Sc₂AlN₃ (space group No. 164) | MACE-MPA-0 (machine-learned potential) | volume of the unit cell 63.03 Å³ | number of formula units Z 1
Bi₂ZnO₄ (space group No. 12) | r2SCAN+rVV10 | volume of the unit cell (Z = 2) 205.9 Å³
Cu₅Mn₇O₁₆ (space group No. 12) | r2SCAN+U | volume of the unit cell (56 atoms) 585.8 Å³ | volume per atom 10.46 Å³
ordered VNiGe₀.₅Si₀.₅ (space group No. 99) | MACE-MPA-0 (machine-learned potential) | volume of the unit cell 75.02 Å³ | number of atoms in the cell 6
ZrRuCoGe (space group No. 129) | MACE-MPA-0 (machine-learned potential) | volume of the unit cell 117.2 Å³ | number of formula units Z 2
ordered In₀.₂₅Al₀.₇₅As (space group No. 156) | PBEsol+SOC | volume of the unit cell (8 atoms) 192.6 Å³
AgS₄ (space group No. 12) | r2SCAN+rVV10 | volume of the unit cell (10 atoms) 235.1 Å³
OsSbO4 (space group C2/c) | r2SCAN | volume of the unit cell 303.8 Å³ | number of formula units Z 4 | volume per atom 12.66 Å³
Bi₂O₂Se (space group No. 139) | PW91 | volume of the unit cell (Z = 2) 195.1 Å³ | volume per atom 19.51 Å³
MgSb₂ (space group No. 33) | PBEsol | volume of the unit cell (Z = 4) 426.7 Å³
KSeO₂F (space group No. 62) | r2SCAN | volume of the unit cell 703.6 Å³ | number of atoms in the cell 40
Sm2Al3Ge4 (space group Cmce) | r2SCAN | volume of the unit cell (Z = 4) 709.6 Å³
BaAu₂AgZn₂ (space group No. 164) | PBEsol | volume of the unit cell 128.0 Å³ | number of atoms in the cell 6
colquiriite-type LiSrAlF₆ | r2SCAN+rVV10 | volume of the unit cell (Z = 2) 225.0 Å³
ScAuGe (space group No. 186) | r2SCAN | volume of the unit cell (6 atoms) 112.0 Å³
Cd₃HgTe₄ (space group No. 6) | Stillinger-Weber (force field) | volume of the unit cell 271.3 Å³ | number of formula units Z 1 | volume per atom 33.91 Å³
PbSi₃C₂Ge₂ (space group No. 8) | PBEsol | volume of the unit cell 286.1 Å³ | number of atoms in the cell 16 | volume per atom 17.88 Å³
Ce₃Si₃N (space group No. 63) | r2SCAN | volume of the unit cell (28 atoms) 613.8 Å³
CaB6 (space group Pm-3m) | r2SCANh | volume of the unit cell 70.63 Å³ | number of formula units Z 1 | volume per atom 10.09 Å³
MgCu₅Au₆ (space group No. 71) | r2SCAN | volume of the unit cell (Z = 2) 358.1 Å³
Ta₃Ir₅ (space group No. 65) | r2SCAN+rVV10 | volume of the unit cell (Z = 2) 244.6 Å³
Ho₄In₂O₉ (space group No. 36) | HSE06 | volume of the unit cell (Z = 4) 843.6 Å³
Ag₈Pb (space group No. 139) | EAM (force field) | volume of the unit cell 333.2 Å³ | number of formula units Z 2 | volume per atom 18.51 Å³
Ba₆Mg₁₄NiCu₈ (space group No. 225) | PBE | volume of the unit cell (116 atoms) 2758 Å³
NiIn₂ (space group No. 140) | r2SCAN | volume of the unit cell (Z = 4) 222.3 Å³
ZrTi₆Co₃Pt₁₈ (space group No. 164) | PBE | volume of the unit cell (28 atoms) 422.0 Å³
Hf6NiGa2 (space group P-62m) | r2SCAN+rVV10 | volume of the unit cell (9 atoms) 170.7 Å³
SnTeS₄ (space group No. 10) | rVV10 | volume of the unit cell (6 atoms) 146.6 Å³
Hf2TaInC (space group P4/mmm) | SG4 | volume of the unit cell 86.20 Å³ | number of atoms in the cell 5
Ta5C3Sb2 (space group R-3m) | HSE06 | volume of the unit cell (hexagonal axes) 438.9 Å³ | number of atoms in the cell 30 | volume per atom 14.63 Å³
ZnGa₂SiS₆ (space group No. 9) | r2SCAN+rVV10 | volume of the unit cell 829.6 Å³ | number of atoms in the cell 40
ThZr2GeO8 (space group Cm) | r2SCAN | volume of the unit cell 293.8 Å³ | number of atoms in the cell 24 | volume per atom 12.24 Å³